amorphous Ge36Se36Te28 was studied in r2SCAN with HSE06's shift (remark: a learned potential made the glass), where its refractive index at 1550 nm equals 3.268.

amorphous As18Ge17Sb9Se56 was studied in r2SCAN with HSE06's shift (remark: a learned potential made the glass), where its refractive index at 1550 nm equals 2.879.

Ge14Sb11Te75 glass was studied in r2SCAN with HSE06's shift (remark: a learned potential made the glass), where its refractive index at 1550 nm equals 4.811.

Within r2SCAN with HSE06's shift, amorphous Si6Se94 (remark: a learned potential made the glass) is found to have a refractive index at 1550 nm of 2.575.

Within r2SCAN with HSE06's shift, Si38Se62 glass (remark: a learned potential made the glass) is found to have a refractive index at 1550 nm of 2.162.

Within r2SCAN with HSE06's shift, As6Sb50Te20Se24 glass (remark: a learned potential made the glass) is found to have a refractive index at 1550 nm of 4.900.

Within r2SCAN with HSE06's shift, amorphous As10Ge8Se82 (remark: a learned potential made the glass) is found to have a refractive index at 1550 nm of 2.621.

Within r2SCAN with HSE06's shift, Si42S58 glass (remark: a learned potential made the glass) is found to have a refractive index at 1550 nm of 2.020.

Ge23Sb28P14Te35 glass was studied in r2SCAN with HSE06's shift (remark: a learned potential made the glass), where its refractive index at 1550 nm equals 5.197.

Ge44Sb24Se32 glass was studied in r2SCAN with HSE06's shift (remark: a learned potential made the glass), where its refractive index at 1550 nm equals 4.611.

amorphous Ge41S22Te20Se17 was studied in r2SCAN with HSE06's shift (remark: a learned potential made the glass), where its refractive index at 1550 nm equals 3.153.

Within r2SCAN with HSE06's shift, Ge14Te76Se10 glass (remark: a learned potential made the glass) is found to have a refractive index at 1550 nm of 4.411.